Computed values

Compound	Symmetry	Functional	Result
monoclinic Ni3Mn2F10	C2/m, no. 12	PBE	conventional cell volume 360.0 Å³; number of formula units Z 2
ScPtIn2	Cmcm	PBEsol	conventional cell volume 323.4 Å³; number of atoms in the cell 16